Computed values

Formula, Symmetry, Theory, Result
Al₂CaO₄, "P2₁/c, no. 14", r2SCAN, dω/dP of the highest-frequency phonon 3.8 cm-1/GPa; Gruneisen parameter of the highest phonon mode 0.36; elastic bulk modulus 86 GPa
IrO₂, "Pa3̄, no. 205", r2SCAN, dω/dP of the highest-frequency phonon 3.6 cm-1/GPa; Gruneisen parameter of the highest phonon mode 1.70; minimum Grüneisen coefficient of vibrational modes with wavenumbers of at least 50 cm-1 0.75; elastic bulk modulus 319 GPa
filled skutterudite Ru₄LaAs₁₂, -, r2SCAN, dω/dP of the highest-frequency phonon 4.3 cm-1/GPa; Gruneisen parameter of the highest phonon mode 2.25; minimum Grüneisen coefficient of vibrational modes with wavenumbers of at least 50 cm-1 0.4; elastic bulk modulus 136 GPa
orthorhombic VCaO₃, -, r2SCAN+U, dω/dP of the highest-frequency phonon 3.7 cm-1/GPa; Gruneisen parameter of the highest phonon mode 0.89; minimum Grüneisen coefficient of vibrational modes with wavenumbers of at least 50 cm-1 0.55; elastic bulk modulus 186 GPa
hexagonal YO₃H₃, -, r2SCAN, dω/dP of the highest-frequency phonon 2.2 cm-1/GPa; Gruneisen parameter of the highest phonon mode 0.05; minimum Grüneisen coefficient of vibrational modes with wavenumbers of at least 50 cm-1 -7.63; elastic bulk modulus 80 GPa
ZnNdSbO, "P4/nmm, no. 129", r2SCAN, dω/dP of the highest-frequency phonon 6.0 cm-1/GPa; Gruneisen parameter of the highest phonon mode 0.92; minimum Grüneisen coefficient of vibrational modes with wavenumbers of at least 50 cm-1 0.64; elastic bulk modulus 68 GPa
α-GaPO₄, -, r2SCAN, dω/dP of the highest-frequency phonon 1.7 cm-1/GPa; Gruneisen parameter of the highest phonon mode 0.06; minimum Grüneisen coefficient of vibrational modes with wavenumbers of at least 50 cm-1 -0.3; elastic bulk modulus 41 GPa
SrSi6, Cmcm, r2SCAN, dω/dP of the highest-frequency phonon 7.7 cm-1/GPa; Gruneisen parameter of the highest phonon mode 1.41; minimum Grüneisen coefficient of vibrational modes with wavenumbers of at least 50 cm-1 -0.04; elastic bulk modulus 80 GPa
Sr₇SnB₆O₁₈, "R3̄, no. 148", r2SCAN, dω/dP of the highest-frequency phonon 2.6 cm-1/GPa; Gruneisen parameter of the highest phonon mode 0.13; elastic bulk modulus 67 GPa